Simulation summary

With r2SCAN+D3(BJ), we obtain for HfTi2SiO8 [Cmm2] a unit cell volume of 244.2 Å³ and a number of formula units Z of 2.
Calculations on GeSnSeTe [R3m, No. 160] with WC yield a cell volume (hexagonal axes) of 327.1 Å³ and a number of formula units Z of 3.
With r²SCAN, we obtain for KBeScSe3 [Cmcm, No. 63] a unit cell volume of 580.8 Å³, a number of formula units Z of 4 and a volume per atom of 24.20 Å³.
Calculations on Li3OsO4 [Cmmm, No. 65] with r²SCAN yield a volume of the unit cell of 138.4 Å³ and a number of formula units Z of 2.
Calculations on Y4PS3 [I4/mmm, No. 139] with r²SCAN yield a unit cell volume of 345.0 Å³, a number of atoms in the cell of 16 and a volume per atom of 21.56 Å³.
With GGA-PBE, we obtain for In5Al2Sb7 [R3m, No. 160] a unit cell volume (hexagonal axes, 42 atoms) of 1454 Å³.
Calculations on MoMnFeGa [F-43m, No. 216] with GGA-PBEsol yield a unit cell volume of 194.5 Å³ and a number of atoms in the cell of 16.
With r2SCAN+D3(BJ)-ATM, we obtain for GaAl2P3 [P31m, No. 157] a unit-cell volume (12 atoms) of 243.2 Å³ and a volume per atom of 20.27 Å³.
Calculations on Al4As3Sb [P3m1] with r²SCAN yield a unit-cell volume of 195.6 Å³ and a number of formula units Z of 1.
With PET-MAD-S 1.6 (machine-learned potential), we obtain for Ta3Ir5 [Amm2] a unit cell volume (16 atoms) of 246.9 Å³.
With r²SCAN, we obtain for mercuric fluoride (HgF2) [Pmm2, No. 25] a conventional cell volume of 261.7 Å³ and a number of formula units Z of 6.
Calculations on Sn3SeTe2 [I4/mmm, No. 139] with r²SCAN yield a unit-cell volume (Z = 2) of 368.0 Å³.
Calculations on Ag2AlInSTe3 [P1, No. 1] with MACE-MPA-0 (machine-learned potential) yield a unit cell volume of 245.7 Å³, a number of formula units Z of 1 and a volume per atom of 30.72 Å³.
With GGA-PBE, we obtain for NaMnCrF6 [R-3, No. 148] a cell volume V (hexagonal axes, Z = 6) of 734.9 Å³.
With rVV10, we obtain for C6H10BrNPbS2 [P-1, No. 2] a cell volume V of 498.1 Å³ and a number of formula units Z of 2.
Calculations on K3Cd2Cl7 [I4/mmm, No. 139] with r2SCAN+rVV10 yield a unit cell volume of 679.9 Å³ and a number of atoms in the cell of 24.